Computed values

DFT (r2SCAN) run on Ta7Co [Pm-3] finished: Voigt-Reuss-Hill Poisson ratio ν_VRH = 0.329, longitudinal wave velocity of the polycrystalline aggregate = 4.473 km/s, S-wave velocity of the polycrystalline material = 2.257 km/s, elastic-constant Debye temperature T_D = 291.1 K